Calculated properties

Calculations on L12 ZrRh3 (Pm-3m) with r2SCAN meta-GGA yield a N(E_F) of 0.81 per eV per atom. Calculations on the (110) face of Hf3 N4 Zr2 (#12) (9.0 Å thin film) with r2SCAN meta-GGA yield a mean distance to the closest neighbouring atom of 2.136 Å, a height difference between the highest and lowest nuclei in the film of 8.315 Å and a minimum interatomic distance of 1.991 Å. Calculations on Ir3 Sc1 Si7 (#167) with r2SCAN with spin–orbit coupling (remark: The undoped crystal's own electrons and holes change the coefficient by 10 μV/K or more up to 10²⁰ per cm³ at 300 K, up to 10²⁰ at 600 K and up to 10²⁰ at 900 K, and the second set's often at heavier doping and lower temperature too. Those values, of which some even have their sign reversed, hang on the overlap, and on giving electrons and holes the same relaxation time. HSE06 gives these bands no gap) yield an intrinsic carrier density at 300 K of 8.8e+19 cm⁻³, an intrinsic carrier density at 600 K of 1.2e+20 cm⁻³ and an intrinsic carrier density at 900 K of 1.9e+20 cm⁻³. With r2SCAN meta-GGA, we obtain for ordered ZrSiTe0.5S0.5 (#99) a (ρλ)_max (worst transport axis) of 883 ×10⁻¹⁶ Ω m². Calculations on ZrP2 (P4/nmm) with r2SCAN meta-GGA yield a theoretical energy gap of 0.0 eV. Calculations on Ac2 Au1 Pd2 (#65) with r2SCAN meta-GGA yield a N_6d(E_F) of Ac in states/(eV·Ac atom) of 0.80, a N_5f(E_F) of Ac in states/(eV·Ac atom) of 0.14, a N_4d(E_F) of Pd in states/(eV·Pd atom) of 0.14 and a N_5d(E_F) of Au in states/(eV·Au atom) of 0.071. Calculations on spinel copper thiochromite with r2SCAN meta-GGA yield a N_3d(E_F) of Cu in states/(eV·Cu atom) of 0.33, a N_3d(E_F) of Cr in states/(eV·Cr atom) of 0.21 and a N_3p(E_F) of S in states/(eV·S atom) of 0.29. With r2SCAN with spin–orbit coupling, we obtain for Bi2 O7 Sr2 (#74) (remark: The undoped crystal's own electrons and holes change the coefficient by 10 μV/K or more up to 10¹⁸ per cm³ at 600 K and up to 10¹⁹ at 900 K, and the second set's often at heavier doping and lower temperature too. Those values, of which some even have their sign reversed, hang on the gap, and on giving electrons and holes the same relaxation time. r2SCAN usually makes a gap too narrow. HSE06 gives these bands a gap of 1.71 eV) a relaxation-time-normalized electrical conductivity of the undoped crystal parallel to the a axis at 600 K of 0.0029 ×10¹⁸ per Ω m s, a relaxation-time-normalized electrical conductivity of the undoped crystal parallel to the a axis at 900 K of 0.074 ×10¹⁸ per Ω m s, an intrinsic electrical conductivity in the b direction divided by the relaxation time at 600 K of 0.0036 ×10¹⁸ per Ω m s, an intrinsic electrical conductivity in the b direction divided by the relaxation time at 900 K of 0.091 ×10¹⁸ per Ω m s, a ratio of c-axis electrical conductivity to relaxation time at 600 K without doping of 0.0038 ×10¹⁸ per Ω m s and a ratio of c-axis electrical conductivity to relaxation time at 900 K without doping of 0.094 ×10¹⁸ per Ω m s. With r2SCAN meta-GGA, we obtain for Bi6 Nb3 O18 Sc1 (#1) an energy above the hull (EAH) of 0.0 meV per atom, a cohesive energy (E_coh) of 5.33 eV per atom, a crystal density of 7.91 g/cm³ and a formation energy with SOC of -2.078 eV per atom. With r2SCAN meta-GGA, we obtain for C4 Mo1 Si1 V2 (#156) a formation energy per atom of 0.1 eV per atom. With r2SCAN meta-GGA, we obtain for barium silicide (#191) a magnetic moment per atom of 0.0 μB per atom. Calculations on Mn8 O33 Sb16 (#6) with r2SCAN+U yield a crystal density of 5.25 g/cm³ and a decomposition energy (negative if stable) of 31 meV per atom.